DFT results

compound  symmetry  method  elastic constant (C11) [GPa]  elastic constant (C12) [GPa]  elastic constant (C13) [GPa]  elastic constant (C33) [GPa]  elastic constant (C44) [GPa]  elastic constant (C66) [GPa]
As2CuIn3Se2  P-4m2  r2SCAN+rVV10  104  31.2  51.2  80.1  34.1  15.8